{"formula": "tetragonal stannic oxide", "sg": "I-4, no. 82", "xc": "DFT-r2SCAN", "volume of the unit cell (24 atoms) [Å³]": 559.9}
{"formula": "hcp magnesium metal", "sg": "P63/mmc, no. 194", "xc": "DFT (LDA)", "volume of the unit cell [Å³]": 43.41, "number of atoms in the cell": 2, "volume per atom [Å³]": 21.71}
{"formula": "tetragonal LaPd4In2", "sg": "I4/mmm, no. 139", "xc": "DFT-PBEsol", "volume of the unit cell [Å³]": 262.4, "number of formula units Z": 2}
{"formula": "hexagonal CaGeSeO6", "sg": "P-6c2, no. 188", "xc": "DFT-r2SCAN", "volume of the unit cell (Z = 2) [Å³]": 210.1, "volume per atom [Å³]": 11.67}
{"formula": "Cs2ZnSnTe4", "sg": "I-42m", "xc": "DFT-HSE06", "volume of the unit cell (16 atoms) [Å³]": 633.4}
{"formula": "B2 TiOs", "xc": "DFT-PBE", "volume of the unit cell [Å³]": 29.64, "number of formula units Z": 1}
{"formula": "cubic Cr3Pd", "sg": "Pm-3n, no. 223", "xc": "SOGGA", "volume of the unit cell [Å³]": 96.34, "number of atoms in the cell": 8}
{"formula": "Cd6S5Se", "sg": "P3m1", "xc": "DFT-PBEsol", "volume of the unit cell [Å³]": 302.9, "number of formula units Z": 1, "volume per atom [Å³]": 25.25}
{"formula": "tetragonal Li4ThPt2", "sg": "P42/mnm, no. 136", "xc": "DFT-r2SCAN", "volume of the unit cell [Å³]": 245.0, "number of atoms in the cell": 14}
{"formula": "tetragonal MgMnRh4Ga2", "sg": "P4/mmm, no. 123", "xc": "DFT-r2SCAN", "volume of the unit cell (8 atoms) [Å³]": 110.0}
{"formula": "Al2MgO4 spinel", "sg": "Fd-3m, no. 227", "xc": "DFT (LDA)", "volume of the unit cell (Z = 8) [Å³]": 513.6, "volume per atom [Å³]": 9.171}
{"formula": "tetragonal CoIr2Te3I3", "sg": "P42/mmc, no. 131", "xc": "DFT-r2SCAN", "volume of the unit cell [Å³]": 1043, "number of formula units Z": 4, "volume per atom [Å³]": 28.96}
{"formula": "tetragonal LuPd2", "sg": "I4/mmm, no. 139", "xc": "DFT-r2SCAN", "volume of the unit cell [Å³]": 108.4, "number of formula units Z": 2}
{"formula": "hexagonal molybdenum(IV) telluride", "sg": "P-6m2, no. 187", "xc": "DFT (LDA)", "volume of the unit cell [Å³]": 80.35, "number of formula units Z": 1}
{"formula": "tetragonal Sr3Ru4O12", "sg": "I4/mmm, no. 139", "xc": "DFT-r2SCAN", "volume of the unit cell (38 atoms) [Å³]": 469.7, "volume per atom [Å³]": 12.36}
{"formula": "Sc4Mn2Al2Sn3", "sg": "Ibam", "xc": "DFT-PBE", "volume of the unit cell (Z = 4) [Å³]": 898.9, "volume per atom [Å³]": 20.43}
{"formula": "monoclinic Sc2AlBN4", "sg": "Pm, no. 6", "xc": "DFT-PBEsol", "volume of the unit cell [Å³]": 78.58, "number of formula units Z": 1}
{"formula": "monoclinic In3Ga2Sn2", "sg": "C2/m, no. 12", "xc": "r2SCAN+SOC", "volume of the unit cell [Å³]": 342.0, "number of atoms in the cell": 14, "volume per atom [Å³]": 24.43}
{"formula": "trigonal Sr3ZnSb2O9", "sg": "P-3m1, no. 164", "xc": "DFT-r2SCAN", "volume of the unit cell (Z = 1) [Å³]": 192.3}
{"formula": "tetragonal Ta3W2Ni", "sg": "P4/mmm, no. 123", "xc": "DFT-PBEsol", "volume of the unit cell (Z = 1) [Å³]": 94.68}
{"formula": "cubic Ba2PbTiO6", "sg": "Fm-3m, no. 225", "xc": "DFT-r2SCAN", "volume of the unit cell [Å³]": 565.2, "number of atoms in the cell": 40}
{"formula": "monoclinic Bi4As4Se8TeS3", "sg": "Pm, no. 6", "xc": "rev-vdW-DF2", "volume of the unit cell [Å³]": 514.6, "number of atoms in the cell": 20}
{"formula": "rhombohedral Rb2K2SnBi2", "sg": "R-3m, no. 166", "xc": "DFT-r2SCAN", "volume of the unit cell (hexagonal axes) [Å³]": 1064, "number of atoms in the cell": 21}
{"formula": "monoclinic Sc2Cd3SnO8", "sg": "Cm, no. 8", "xc": "DFT (LDA)", "volume of the unit cell (28 atoms) [Å³]": 374.3}
{"formula": "YAl2InN4", "sg": "P2/m", "xc": "DFT-HSE06", "volume of the unit cell [Å³]": 86.35, "number of atoms in the cell": 8}
{"formula": "monoclinic TaNbO2N2", "sg": "P21, no. 4", "xc": "DFT-r2SCAN", "volume of the unit cell [Å³]": 128.3, "number of formula units Z": 2}
{"formula": "rhombohedral HfZr2NbN4", "sg": "R3m, no. 160", "xc": "DFT-PBEsol", "volume of the unit cell (hexagonal axes, 24 atoms) [Å³]": 272.3}
{"formula": "cubic Lu3BBi", "sg": "Pm-3m, no. 221", "xc": "DFT-r2SCAN", "volume of the unit cell (Z = 1) [Å³]": 116.9, "volume per atom [Å³]": 23.38}
{"formula": "CrFeP", "sg": "Pnma", "xc": "DFT-r2SCAN", "volume of the unit cell (12 atoms) [Å³]": 137.4}
{"formula": "monoclinic Eu3Zn2Sb4", "sg": "C2/m, no. 12", "xc": "r2SCAN+rVV10", "volume of the unit cell (Z = 2) [Å³]": 496.4}
{"formula": "L10 NiFe", "sg": "P4/mmm", "xc": "DFT-PBE", "volume of the unit cell (2 atoms) [Å³]": 22.63, "volume per atom [Å³]": 11.31}
{"formula": "Heusler Ni2HfAl", "sg": "Fm-3m", "xc": "DFT-PBE", "volume of the unit cell (16 atoms) [Å³]": 226.6}